DFT results

Task: estimate the vdW-DF2 result for ordered AgCNTe<sub>0.75</sub>S<sub>0.25</sub> (Pm) (remark: doubtful: it includes the strain energy of another functional's geometry).
Answer: energy relative to the composition-weighted average of AgCNS and AgCNTe in their Pnnm forms 8.398 meV per atom